DFT results

| formula | symmetry | method | shear modulus [GPa] | Young's modulus [GPa] | Poisson ratio | density [g/cm³] | hydrostatic bulk modulus [GPa] | universal anisotropy index |
|---|---|---|---|---|---|---|---|---|
| Ga₄Sc₃ | Immm, no. 71 | DFT-r2SCAN | 54.9 | 135 | 0.23 | 5.26 | 78.5 | 1.7 |
| ZnAu₂AgCa₂ | Ibam, no. 72 | DFT-r2SCAN | 19.6 | 53.2 | 0.36 | 8.05 | 59.9 | 0.32 |